Calculated properties

According to HSE06, on the structure from r2SCANh, of the electrons alone, at long wavelengths, TiGe<sub>2</sub>O<sub>6</sub> (space group P4<sub>2</sub>/mnm) has a n (HSE06) of 2.132 and an optical birefringence from the HSE06 hybrid functional of 0.142.